According to r2SCAN with HSE06 band edges, Al vacancy in In2AlN3 in Cmc21 (in equilibrium with the phases into which the crystal would decompose) (remark: further charges may be stable) has a formation energy with the Fermi level at midgap of 5.04 eV. According to r²SCAN, monoclinic ZrFe3Si2 in C2/m has an E_form of -0.46 eV atom⁻¹. According to r2SCAN+U, trigonal BaCoOsO6 in P312 has a Co NQCC (absolute value) of 24.4 MHz, a highest-frequency Co NQR line of 5.22 MHz, a Vzz at the O nucleus of 4.05 ×10²¹ V/m², an EFG asymmetry parameter η at the O site of 0.86, an O NQCC (absolute value) of 2.51 MHz and a highest-frequency O NQR line of 0.679 MHz. At the ensemble Monte Carlo (on r2SCAN's valleys corrected by HSE06) level, orthorhombic TiGeO4 in Cmmm shows an electron vd,max of 1.815 10⁷ cm/s, a field strength at which the electron drift velocity rises to 90% of its maximum of 610 kV/cm, an electron drift mobility in the field direction from Monte Carlo simulation of 150 cm²/Vs, a mean electron energy ⟨E⟩ (F = 100 kV/cm) of 0.054 eV, an electron v_avg from x = 0 to 50 nm under an applied field of 100 kV/cm of 0.84 10⁷ cm/s and an electron drift velocity under an applied field of 100 kV/cm of 0.88 10⁷ cm/s. According to PET-MAD-S 1.6 (machine-learned potential), BeCd5Te6 in P3m1 (+1.2% biaxial strain in the (11-20) plane) has an energy relative to the unstrained structure of 2.014 meV per atom and an average in-plane normal stress (+ tensile, − compressive) of 0.783 GPa. At the r²SCAN level, Ho3In5 in Cmcm (remark: metallic, and in good metals electrons carry most of the heat) shows a B/G ratio of 2.34, a longitudinal wave velocity of 3.42 km s⁻¹, a transverse wave speed cT of 1.78 km s⁻¹, an average speed of sound of 1.99 km s⁻¹, a T_Debye of 202 K and a minimum phonon thermal conductivity of 0.45 W/m-K. According to r2SCAN+rVV10, monoclinic La6As2P3Te in C2/m has a reflectivity for light of wavelength 450 nm of 32 %, a reflectivity for light of wavelength 550 nm of 31 %, a reflectivity for light of wavelength 633 nm of 33 % and a reflectivity for light of wavelength 650 nm of 33 %. According to r2SCAN+rVV10, C16H10F2O3 in P-1 has an atomic volume of 9.2 A^3/atom. According to MS0, KRhF6 in R-3 (at 15 GPa) has a maximum site-projected spin moment of 1.200 μB. At the r2SCAN+rVV10 level, cubic As4O6 shows an As 4s electron count per atom (filled states) of 1.4, an occupied As 4s band center relative to the valence band maximum of -6.49 eV, an As 4p electron count per atom (filled states) of 1.7, an occupied As 4p band center relative to the valence band maximum of -3.10 eV, an O 2p electron count per atom (filled states) of 5.0 and an occupied O 2p band center relative to the valence band maximum of -2.78 eV. According to r²SCAN, orthorhombic TaPt3 in Pmmn has an a-axis plasma energy of 4.3 eV, a b-axis plasma energy of 4.1 eV and an ωp (E ∥ c) of 2.7 eV. According to r²SCAN, the (010) facet of monoclinic Y5Si4 in P2_1/c (terminated by 3 Y over Y) has an electron work function of 2.76 eV.